Simulation summary

With r2SCAN + SOC, we obtain for n-type conduction in Ag3SnP7 (P21/m, No. 11) (remark: The undoped crystal's own electrons and holes change the coefficient by 10 μV/K or more up to 10¹⁹ per cm³ at 900 K, and the second set's often at heavier doping and lower temperature too. Those values hang on the gap, and on giving electrons and holes the same relaxation time. r2SCAN usually makes a gap too narrow. HSE06 gives these bands a gap of 1.09 eV) a S at carrier concentration 1e+18 cm⁻³ and T = 600 K of -567 uV/K, a S at carrier concentration 1e+19 cm⁻³ and T = 600 K of -380 uV/K, a S at carrier concentration 1e+20 cm⁻³ and T = 600 K of -198 uV/K and a S at carrier concentration 1e+21 cm⁻³ and T = 600 K of -66 uV/K. Calculations on free holes in BaTe3O8 (C2/c, No. 15) with HSE06 + SOC yield a S at carrier concentration 1e+18 cm⁻³ and T = 600 K of 734 uV/K, a S at carrier concentration 1e+19 cm⁻³ and T = 600 K of 536 uV/K, a S at carrier concentration 1e+20 cm⁻³ and T = 600 K of 338 uV/K and a S at carrier concentration 1e+21 cm⁻³ and T = 600 K of 143 uV/K. Calculations on n-type conduction in BaMoO4 (P21/m, No. 11) with r2SCAN + SOC (remark: The electrons are so heavy that they may hop rather than move in bands, which the calculation assumes) yield a S at carrier concentration 1e+18 cm⁻³ and T = 600 K of -858 uV/K, a S at carrier concentration 1e+19 cm⁻³ and T = 600 K of -659 uV/K, a S at carrier concentration 1e+20 cm⁻³ and T = 600 K of -461 uV/K and a S at carrier concentration 1e+21 cm⁻³ and T = 600 K of -262 uV/K. With HSE06 + SOC, we obtain for holes in Mg(BH4)2 (P42nm) a S at carrier concentration 1e+18 cm⁻³ and T = 600 K of 825 uV/K, a S at carrier concentration 1e+19 cm⁻³ and T = 600 K of 627 uV/K, a S at carrier concentration 1e+20 cm⁻³ and T = 600 K of 429 uV/K and a S at carrier concentration 1e+21 cm⁻³ and T = 600 K of 233 uV/K. Calculations on n-type conduction in C4H8Li2O8 (P-1, No. 2) with HSE06 + SOC yield a S at carrier concentration 1e+18 cm⁻³ and T = 600 K of -721 uV/K, a S at carrier concentration 1e+19 cm⁻³ and T = 600 K of -523 uV/K, a S at carrier concentration 1e+20 cm⁻³ and T = 600 K of -324 uV/K and a S at carrier concentration 1e+21 cm⁻³ and T = 600 K of -117 uV/K. With r2SCAN + SOC, we obtain for electrons in BaMgBiF (P4/nmm) (remark: The undoped crystal's own electrons and holes change the coefficient by 10 μV/K or more up to 10¹⁸ per cm³ at 900 K, and the second set's often at heavier doping and lower temperature too. Those values hang on the gap, and on giving electrons and holes the same relaxation time. r2SCAN usually makes a gap too narrow. HSE06 gives these bands a gap of 0.90 eV) a S at carrier concentration 1e+18 cm⁻³ and T = 600 K of -486 uV/K, a S at carrier concentration 1e+19 cm⁻³ and T = 600 K of -292 uV/K, a S at carrier concentration 1e+20 cm⁻³ and T = 600 K of -136 uV/K and a S at carrier concentration 1e+21 cm⁻³ and T = 600 K of -71 uV/K. With r2SCAN + SOC, we obtain for holes in Sr2WO5 (Pnma) a S at carrier concentration 1e+18 cm⁻³ and T = 600 K of 805 uV/K, a S at carrier concentration 1e+19 cm⁻³ and T = 600 K of 606 uV/K, a S at carrier concentration 1e+20 cm⁻³ and T = 600 K of 409 uV/K and a S at carrier concentration 1e+21 cm⁻³ and T = 600 K of 215 uV/K. Calculations on n-type conduction in CuInTeS (R3m, No. 160) with HSE06 + SOC yield a S at carrier concentration 1e+18 cm⁻³ and T = 600 K of -30 uV/K, a S at carrier concentration 1e+19 cm⁻³ and T = 600 K of -31 uV/K, a S at carrier concentration 1e+20 cm⁻³ and T = 600 K of -32 uV/K and a S at carrier concentration 1e+21 cm⁻³ and T = 600 K of -35 uV/K. With HSE06, we obtain for n-type conduction in orthorhombic Sc2Mo3O12 a S at carrier concentration 1e+18 cm⁻³ and T = 600 K of -686 uV/K, a S at carrier concentration 1e+19 cm⁻³ and T = 600 K of -488 uV/K, a S at carrier concentration 1e+20 cm⁻³ and T = 600 K of -291 uV/K and a S at carrier concentration 1e+21 cm⁻³ and T = 600 K of -108 uV/K. With HSE06 + SOC, we obtain for n-type conduction in LiScP2O7 (P21, No. 4) a S at carrier concentration 1e+18 cm⁻³ and T = 600 K of -745 uV/K, a S at carrier concentration 1e+19 cm⁻³ and T = 600 K of -547 uV/K, a S at carrier concentration 1e+20 cm⁻³ and T = 600 K of -349 uV/K and a S at carrier concentration 1e+21 cm⁻³ and T = 600 K of -158 uV/K. With HSE06 + SOC, we obtain for free holes in TiRhAs (F-43m, No. 216) a S at carrier concentration 1e+18 cm⁻³ and T = 600 K of 674 uV/K, a S at carrier concentration 1e+19 cm⁻³ and T = 600 K of 477 uV/K, a S at carrier concentration 1e+20 cm⁻³ and T = 600 K of 285 uV/K and a S at carrier concentration 1e+21 cm⁻³ and T = 600 K of 123 uV/K. Calculations on n-type conduction in AgPdAuF6 (P42nm, No. 102) with HSE06 + SOC yield a S at carrier concentration 1e+18 cm⁻³ and T = 600 K of -696 uV/K, a S at carrier concentration 1e+19 cm⁻³ and T = 600 K of -498 uV/K, a S at carrier concentration 1e+20 cm⁻³ and T = 600 K of -304 uV/K and a S at carrier concentration 1e+21 cm⁻³ and T = 600 K of -130 uV/K.